Calculated properties

At the HISS level, the Ag1 Ca4 Cu1 N2(110) surface in Amm2, no. 38 (7.1 Å thick film) shows a calculated band gap of 0.0 eV.
According to r²SCAN+rVV10, P6/mmm ThNi2(10-11) on top of R-3m Sr3P2O8(01-12), coincidence cell 2 (remark: this method failed a lab check: work of separation) has a work of separation of 1.12 J/m².
At the DFT (r2SCAN) level, Sr3Au2In in P4/mmm shows an interband ε2 (0.5 eV) of 50, an interband ε2 (0.75 eV) of 36, an interband ε2 (1 eV) of 18, an interband ε2 (1.25 eV) of 15, an interband ε2 (1.5 eV) of 9.3 and an interband ε2 (2 eV) of 6.4.
According to DFT (r2SCAN), Cu1 La3 Se7 Sn1 in P63, no. 173 has a band gap's slope at 300 K of -0.70 meV/K, a band gap's zero point shift of -109 meV, a band gap's shift at 300 K of -259 meV, a band gap's change from 0 to 300 K of -150 meV and a mean electronic permittivity of 8.10.
According to hybrid DFT (HSE06), Cr1 Mo2 O8 Rb1 in P-3, no. 147 has a calculated band gap of 4.2 eV.
At the DFT (r2SCAN) level, Ba1 K1 Nb1 O6 Ti1 in R3m, no. 160 shows a volume of 13 Å³/atom.
At the DFT (r2SCAN) level, Ag1 Au1 Hf1 Zn1 in F-43m, no. 216 shows a states at Fermi level with spin-orbit coupling of 0.34 per eV per atom.
According to DFT (r2SCAN), the point defect V_Sc^0 (4-fold site) in La3 O9 Sc2 Y1 in Cm, no. 8 (cell size N_atoms = 45) has a calculated widest gap near the Fermi level of 2.890 eV and a calculated gap between filled and empty levels of 0.929 eV.
At the PET-OMat-S (machine-learned potential) level, TiMoPtAl3 in Amm2 shows a lowest optical phonon at the zone centre (negative if imaginary) of 119.9 cm⁻¹.
At the hybrid DFT (HSE06) level, Cl6 Ni1 Np1 in P-31m, no. 162 shows a calculated least direct gap of 3.42 eV.
At the DFT (r2SCAN) level, the Co2 Sn1 V1(110) surface in Fm-3m, no. 225 (top layer Co2 Sn1 V1, then Co2 Sn1 V1) shows a work function of 4.7 eV.
At the DFT (r2SCAN) level, KNa2BN2 in I4/mmm (at 300 K) shows a median free path (heat carriers) of 4.0 nm, a median speed (heat carriers) of 2.9 km/s and a median lifetime (heat carriers) of 1.5 ps.
At the r²SCAN+rVV10 with HSE06 band edges level, P63/mmc Ti(0001) deposited on Fm-3m NiO(100) (remark: this method failed a lab check: a barrier's change between two metals on one substrate) shows an electron barrier of 1.96 eV and a hole barrier of 2.66 eV.
At the r²SCAN with HSE06 band edges level, the point defect V_Ga in ordered In0.75Ga0.25N in Cm, no. 8 (chemical potential limit: equilibrium with host decomposition phases) shows a formation energy with Fermi level in mid gap of 3.86 eV.
At the DFT (r2SCAN) level, N2 W1 Zn1 in P63/mmc, no. 194 (-2.25% biaxial strain in (10-10), no Poisson relaxation) shows an energy relative to the unstrained cell of 23.06 meV/atom and a mean in-plane stress, positive in tension of -17.41 GPa.
At the DFT (r2SCAN) level, As_Si substitutional impurity at the PdSi(001)∥Si(111) interface (impurity sheet density 1.3×10¹⁴ cm⁻²) (remark: an idealized interface; this method failed its lab check) shows an electron barrier of 0.57 eV and a hole barrier of 0.21 eV.
At the r²SCAN with HSE06 band edges level, the point defect V_Bi in Bi2 O6 Sr1 in P-31m, no. 162 shows an emission width at 300 K (electron capture at charge +3) of 0.48 eV.
According to r²SCAN+rVV10, amorphous Ta0.55La0.25Ti0.2Ox (remark: a learned potential made the glass) has a density of 6.888 g/cm³, a Young's modulus of 92.552 GPa, a mean coordination of the cations of 6.262, a mean bond length of 2.143 Å and a formation energy of -3.292 eV/atom.
According to DFT (r2SCAN), CaRuIr2Ga4 in R-3m has a permittivity at 633 nm (ε1) of 3.8 and a permittivity at 633 nm (ε2) of 20.
According to DFT (r2SCAN), Cd2SiO4 in Fddd has an isotropic shear modulus of 45.5 GPa, an isotropic Young's modulus of 122 GPa, an isotropic Poisson's ratio of 0.343, an elastic constant C11 of 196 GPa, an elastic constant C12 of 70.1 GPa and an elastic constant C13 of 136 GPa.
At the hybrid DFT (HSE06) level, Hg1 S2 Se2 Zn3 in Pm, no. 6 (+2% uniaxial deformation along [100]) shows a lowest optical phonon at the zone centre (negative if imaginary) of 35.76 cm⁻¹.
According to hybrid DFT (HSE06), Fr1 H4 I3 in C2/m, no. 12 has a calculated least direct gap of 2.62 eV, a calculated band gap with spin-orbit coupling of 2.29 eV and a calculated least direct gap with spin-orbit coupling of 2.35 eV.
At the r²SCAN+rVV10 level, C10H6CrO5 in P-1, no. 2 shows an energy above hull of 338 meV/atom, a cohesive energy of 5.39 eV/atom and a density of 1.84 g/cm³.
At the hybrid DFT (HSE06) level, Ca1 Na1 Nb1 O6 Pb1 in F-43m, no. 216 shows a density of 5.713 g/cm³, a mean distance to the nearest neighbour of 2.151 Å, a lattice constant a of 8.112 Å and a mean distance from the Ca site to its 12 nearest neighbours of 2.869 Å.
According to DFT (r2SCAN), ordered InSb0.5As0.5 in Cm, no. 8 has a mean distance from Sb to its 4 nearest neighbours of 2.807 Å.
According to r²SCAN+rVV10 with HSE06 band edges, the point defect P_Si in S2 Si1 in P21/c, no. 14 has an emission width at 300 K (hole capture at charge 0) of 0.61 eV.
According to HSE06+D3(BJ), Hf2 Pt1 S4 Se2 in P3m1, no. 156 has a bulk modulus of 50 GPa.
At the hybrid DFT (HSE06) level, RuGaH6 in R-3 (remark: doubtful: it relaxed to a cell whose proportions differ from the given one's by over 8%) shows a volume of 8 Å³/atom.
At the DFT (r2SCAN) level, Ga2 Pd1 V1 in P4/mmm, no. 123 shows a colour CIELAB (L*) of 79, a colour CIELAB (a*) of 0.00, a colour CIELAB (b*) of 2 and a colour CIELAB (C*) of 2.
According to DFT (r2SCAN), Nb2 Ru3 V1 in Pmma, no. 51 has a plasma frequency of 4.19 eV, a rms Fermi velocity of 3.86 ×10⁵ m/s, a resistivity times mean free path of 11.4 ×10⁻¹⁶ Ω m², a lowest plasma frequency of 2.04 eV, a highest plasma frequency of 4.97 eV and a resistivity times mean free path along best axis of 8.16 ×10⁻¹⁶ Ω m².
At the r²SCAN with spin–orbit coupling level, holes in Al1 O6 Sc1 Y2 in P21/c, no. 14 shows a Seebeck coefficient at 900 K (doping 1e+18 per cm³) of 832 μV/K, a Seebeck coefficient at 900 K (doping 1e+19 per cm³) of 634 μV/K, a Seebeck coefficient at 900 K (doping 1e+20 per cm³) of 437 μV/K and a Seebeck coefficient at 900 K (doping 1e+21 per cm³) of 247 μV/K.
At the r²SCAN+rVV10 level, Rb2AuI8 in C2/m shows a mean Bader charge (Rb) of 0.84 e, a mean Bader charge (Au) of 0.13 e and a mean Bader charge (I) of -0.23 e.